Simulation summary

Crystal; Symmetry; Method; Volume of the conventional unit cell [Å³]; Number of atoms in the cell
Pd2Pb; #194; SCAN+rVV10; 105.5; 6